At the r²SCAN level, the (331) surface of Heusler Pd2MnGe [Fm-3m] shows a surface energy of 1.2 J/m2. At the HSE06 level, the (010) surface plane of AgBaF6 [C2/m] (3.8 Å film) (remark: doubtful: it includes the strain energy of another functional's geometry) shows a surface energy of 0.2 J/m2. According to LDA, the (11-26) surface plane of Sn2PdNa6 [R-3m] has a surface energy of 0.4 J/m2. At the r²SCAN level, the (110) surface plane of mullite-type Al5O9B (terminated by O (out of AlO2) over AlO (out of AlO2) and Al) shows a surface energy of 2.0 J/m2. According to r²SCAN+rVV10, the (111) surface of Y2Ge2O7 [C2/m] has a surface energy of 1.4 J/m2. At the r²SCAN level, the (001) surface plane of ZnNi3La3 [Cmcm] (no spin) shows a surface energy of 0.8 J/m2. At the r²SCAN level, the (210) surface plane of NbCaO3 [Pnma] shows a surface energy of 1.4 J/m2. According to r²SCAN+rVV10, the (136) surface plane of ReAgO4 [I41/a] has a surface energy of 0.5 J/m2. At the r²SCAN+U level, the (100) surface plane of V7Mg3Si5O20 [C2/m] (remark: may be polar) shows a surface energy of 2.1 J/m2. At the r²SCAN+rVV10 level, the (111) surface plane of CON6 [Pnma] shows a surface energy of 0.1 J/m2. According to r²SCAN, the (100) surface plane of GaLaGeO5 [C2/c] has a surface energy of 0.4 J/m2. According to r²SCAN, the (10-1) surface of BaPb2Si3O9 [C2/c] has a surface energy of 0.4 J/m2. At the r²SCAN level, the (001) surface of MnZr2Se4 [C2/m] (ending in Se over Zr) shows a surface energy of 0.4 J/m2. According to r²SCAN, the (114) surface of Li3Pd4Sb [I4/mmm] has a surface energy of 1.0 J/m2. At the PBEsol level, the (0001) surface of InAlO2 [R-3m] shows a surface energy of 0.6 J/m2. At the r²SCAN level, the (111) surface of LiBC4N4 [P-43m] (remark: may be polar) shows a surface energy of 0.4 J/m2.